- LiMn2F7 (C2/c), neutral manganese vacancy: r2SCAN+U change in total cell magnetization due to one vacancy -7 μ_B
- HgAu2F8 (P4/mcc), electron transport: HSE06 + spin-orbit coupling Seebeck coefficient (1e+18 cm⁻³ doping, 900 K) -668 uV/K, Seebeck coefficient (1e+19 cm⁻³ doping, 900 K) -471 uV/K, Seebeck coefficient (1e+20 cm⁻³ doping, 900 K) -276 uV/K, Seebeck coefficient (1e+21 cm⁻³ doping, 900 K) -102 uV/K
- Y4Pt2Ag (R-3m): DFT (r2SCAN) average Bader charge of Y 1.61 e, average Bader charge of Pt -2.63 e, average Bader charge of Ag -1.19 e
- BaTiO3 (C2/c): DFT (r2SCAN) Bader volume averaged over Ba sites 24.2 Å³, Bader volume averaged over Ti sites 7.8 Å³, Bader volume averaged over O sites 15.6 Å³
- NaGaW2O8 (P2/c): DFT (r2SCAN) Bader volume averaged over Na sites 8.1 Å³, Bader volume averaged over Ga sites 7.1 Å³, Bader volume averaged over W sites 9.0 Å³, Bader volume averaged over O sites 13.2 Å³
- Zr2SnC MAX phase: DFT (r2SCAN) phonon energy at 50% accumulation of the 77 K electrical resistivity 12 meV
- Cu5O2(AsO4)2 (P-1), 300 K: DFT (r2SCAN) median group speed of heat-carrying modes in the direction of poorest heat conduction 1.5 km s⁻¹, median phonon scattering time for heat-carrying modes in the direction of poorest heat conduction 8.5 ps
- ScRhGe (Pnma): DFT (r2SCAN) zz component of the Sc electric-field-gradient tensor in its principal axis system -1.70 ×10²¹ V/m², EFG asymmetry parameter η at the Sc site 0.55, magnitude of the Sc quadrupole coupling constant 9.05 MHz, frequency of the uppermost Sc NQR line 1.88 MHz, zz component of the Rh electric-field-gradient tensor in its principal axis system 4.68 ×10²¹ V/m², EFG asymmetry parameter η at the Rh site 0.77
- CdVO3 (Pnma): r2SCAN+U C11 136 GPa, C12 102 GPa, C13 58.9 GPa, C22 188 GPa, C23 73.4 GPa, C33 108 GPa
- Hf5Sn3O (P63/mcm): DFT (r2SCAN) Fermi-level density of states 0.47 per eV per atom
- Mg2Sn3O8 (C2/m): DFT (r2SCAN) tin 5s occupation number per atom 0.7, band center ε_5s − E_VBM of occupied Sn states -5.90 eV, tin 5p occupation number per atom 0.9, band center ε_5p − E_VBM of occupied Sn states -3.34 eV, oxygen 2p occupation number per atom 5.1, band center ε_2p − E_VBM of occupied O states -1.90 eV
- BaAuSeF (Cmme), 300 K: DFT (r2SCAN) cubic anharmonic force as a percentage of the harmonic force at classical thermal displacements 25, 4ph percentage of the scattering rate of heat-carrying modes 20, Wigner coherence term as a percentage of total κL 8
- bcc Cr, (311) facet, slab thickness = 4.7 Å: DFT (r2SCAN) (remark: doubtful) surface energy 2.15 J/m^2; vs measured: Cr (bcc, Im-3m): mean surface energy 2.2 J/m²
- Y6NiSi2S14 (P3): DFT (r2SCAN) Y c-axis RMS displacement at 298 K 0.095 Å, u_rms of Y perpendicular to c at 298 K 0.084 Å, Ni c-axis RMS displacement at 298 K 0.109 Å, u_rms of Ni perpendicular to c at 298 K 0.087 Å, Si c-axis RMS displacement at 298 K 0.072 Å, u_rms of Si perpendicular to c at 298 K 0.083 Å
- Mn2PdCl8 (C2/m): r2SCAN+U+rVV10 average electron effective mass 16.00 m₀
- Mg3CrN3 (P6_3/mmc): DFT (r2SCAN) maximum sphere-projected spin moment 0.77 μ_B